At the HSE06 level, In on Ga's site in wurtzite GaN in P63mc (remark: shallow levels aren't counted) shows an only stable defect charge of 0 e. At the HSE06 level, a nearest-neighbor Li_i–Si_Ge pair in diamond-cubic Ge (remark: shallow levels aren't counted) shows an only stable defect charge of 1 e. According to HSE06, a nearest-neighbor Si_Ga–B_Ga pair in ZB AsGa (remark: shallow levels aren't counted) has an only stable defect charge of 1 e. According to HSE06, Cl on S's site next to N on S's site in 2H-WS2 in P63/mmc (remark: shallow levels aren't counted) has an only stable defect charge of 0 e.